Calculated properties

With r2SCAN + SOC, we obtain for Ge2As2Se5 [P-3m1] (remark: The undoped crystal's own electrons and holes change the coefficient by 10 μV/K or more up to 10¹⁹ per cm³ at 600 K and up to 10¹⁹ at 900 K, and the second set's often at heavier doping and lower temperature too. Those values hang on the gap, and on giving electrons and holes the same relaxation time. r2SCAN usually makes a gap too narrow. HSE06 gives these bands a gap of 0.70 eV) a undoped carriers of each sign (300 K) of 1.4e+15 per cm³, a undoped carriers of each sign (600 K) of 8.4e+17 per cm³ and a undoped carriers of each sign (900 K) of 9.2e+18 per cm³.

With r2SCAN, we obtain for the 237Np Mössbauer resonance in NpOs2Si2 [I4/mmm] an isomer shift against NpAl2 (Np) of 8 mm/s.

With SevenNet-l3i5 (machine-learned potential), we obtain for Ni2CuIn5 [Imm2] a formation energy of 0.00 eV per atom.

With HSE06 + SOC, we obtain for conduction electrons in BaAg2GeTe3S [P1] a Seebeck coefficient at 900 K (doping 1e+18 per cm³) of -298 μV/K, a Seebeck coefficient at 900 K (doping 1e+19 per cm³) of -324 μV/K and a Seebeck coefficient at 900 K (doping 1e+20 per cm³) of -156 μV/K.